Computed values

Calculations on V2SnC MAX phase [P63/mmc] with DFT-r2SCAN yield a cell volume of 108.2 Å³, a number of formula units Z of 2 and a volume per atom of 13.53 Å³.
Calculations on SnGeSeTe [Pmn21] with rev-vdW-DF2 yield a cell volume of 220.7 Å³, a number of formula units Z of 2 and a volume per atom of 27.58 Å³.
Calculations on NH4I7 [R3m] with DFT-r2SCAN yield a cell volume (hexagonal axes) of 1239 Å³ and a number of atoms in the cell of 36.
With PBE+U, we obtain for BaV6O16 [Amm2] a cell volume of 547.4 Å³, a number of formula units Z of 2 and a volume per atom of 11.90 Å³.
Calculations on hexagonal ZnLiSb with PET-OMat-S+D3(BJ) (machine-learned potential) yield a cell volume of 117.3 Å³ and a number of formula units Z of 2.
Calculations on Ti2SiGe3 [P3m1] with DFT-PBE yield a cell volume of 122.3 Å³ and a number of formula units Z of 1.
Calculations on ZrSe3 [P21/m] with r2SCAN+rVV10 yield a cell volume (8 atoms) of 192.6 Å³.
Calculations on rock-salt GaN [Fm-3m] with DFT-HSE06 yield a cell volume of 74.57 Å³ and a number of formula units Z of 4.
Calculations on chalcopyrite CdSiAs2 with r2SCAN+D4 yield a cell volume of 378.7 Å³, a number of formula units Z of 4 and a volume per atom of 23.67 Å³.
Calculations on Cd2Ge2P3Sb [C2] with DFT-PBEsol yield a cell volume of 385.3 Å³ and a number of formula units Z of 2.
With r2SCAN+U, we obtain for NiMgLa2O6 [R-3] a cell volume (hexagonal axes) of 342.3 Å³, a number of atoms in the cell of 30 and a volume per atom of 11.41 Å³.
Calculations on AuZnPt4Ni4Sc2 [Pmm2] with PET-OMat-S (machine-learned potential) yield a cell volume (12 atoms) of 181.5 Å³.
Calculations on Y3Ti5CdSi6 [P31m] with DFT-PBEsol yield a cell volume of 306.9 Å³ and a number of atoms in the cell of 15.
With DFT (LDA), we obtain for MoCuP2S6 [C2] a cell volume (Z = 2) of 362.7 Å³ and a volume per atom of 18.13 Å³.
With DFT-HSE06, we obtain for AuNiAg2 [Cmmm] a cell volume (Z = 2) of 125.9 Å³.
Calculations on ordered CoGe0.4Si0.6 [C2/m] with MACE-MPA-0 (machine-learned potential) yield a cell volume of 223.5 Å³, a number of atoms in the cell of 20 and a volume per atom of 11.17 Å³.